Calculated properties

Na2GeN2 (I4/mmm), +1.5% biaxial strain in the (100) plane by CHGNet 0.3.0 (machine-learned potential) (remark: without LO-TO splitting) => maximum zone-center phonon frequency (no LO-TO splitting) 822 cm-1
orthorhombic Al5TaTi2 (Pmm2) by r2SCAN+rVV10 => density of states within about 0.2 eV of the Fermi energy 0.426 states/eV per atom
hexagonal NbYB4 (P6/mmm) by r²SCAN => mean Bader effective charge Q_B of Y 1.45 e, mean Bader effective charge Q_B of Nb 1.50 e, mean Bader effective charge Q_B of B -0.74 e
hexagonal Sn3La5 (P63/mcm) by r²SCAN => K_0 48 GPa
CaLaIrCu (P3m1) by GGA-PBEsol => intrinsic resistivity at 300 K 28 μΩ cm
monoclinic Mn2CoO6 (C2/m) by HSE => calculated electronic band gap 2.5 eV
monoclinic Tl6IBr5 (C2/m) by r2SCAN+rVV10 => energy above the ground-state hull 34 meV/atom, cohesive energy E_c 2.80 eV per atom, calculated density 6.58 g cm⁻³, ΔE_f with SOC -0.798 eV per atom
monoclinic SnMg16Si7O32 (Cm) by r2SCAN0 => calculated density 3.80 g cm⁻³
2H-aluminum phosphide by r²SCAN => K_0 90 GPa; vs experiment: AlP (F-43m): bulk modulus = 95 GPa
Sr2AgMoO6 (P21/c) by r²SCAN => magnetic moment per atom 0.0 μB per atom
rhombohedral IrBa (R-3m) by r2SCAN+rVV10 => magnitude of the Ir spin magnetic moment with spin-orbit coupling 0.48 μB, total spin moment M_spin with spin–orbit coupling (SOC) 0.83 μB per formula unit
Rb2Mg2PSb (P4mm) by PET-MAD-S 1.6 (machine-learned potential) => frequency of the lowest Γ-point optical mode (negative values denote imaginary frequencies) 64.61 cm-1, average κ_L at 300 K 2.534 W/m·K, κ_ph(300 K) perpendicular to the c axis 3.272 W/m·K, c-axis lattice thermal conductivity at 300 K 1.057 W/m·K, orientation-averaged phonon thermal conductivity at 300 K for isotopically pure material 2.573 W/m·K
cubic FeCuF6 (Fm-3m) by r2SCAN+U (remark: has imaginary modes; without LO-TO splitting) => maximum zone-center phonon frequency (no LO-TO splitting) 608 cm-1
MgTa2B6 (P6/mmm) by r²SCAN => plasma energy ħω_p 4.67 eV, rms electron group velocity at E_F 7.25 ×10⁵ m/s, resistivity–mean free path product (ρλ) 17.3 ×10⁻¹⁶ Ω m², ħω_p,min 3.83 eV, largest principal value of ω_p 5.04 eV, product of bulk resistivity and mean free path (ρ_0λ) along the optimal axis 15.3 ×10⁻¹⁶ Ω m²
Ti2TeSe6 (C2/m), at 300 K by r2SCAN+rVV10 => κ_L 3.4 W/m·K, isotope-pure lattice thermal conductivity (LTC) 3.4 W/m·K, lattice thermal conductivity at a grain size of 100 nm 2.1 W/m·K, lattice contribution to the thermal diffusivity 2.1 mm²/s, constant-volume volumetric heat capacity ρc_v 1.60 MJ/(m³ K), specific-heat-weighted anharmonic phonon linewidth in percent of frequency 6.3
monoclinic NbTiSr2O6 (C2/m) by r2SCAN+U => Ti magnetic moment 0.19 μB, Nb magnetic moment 0.11 μB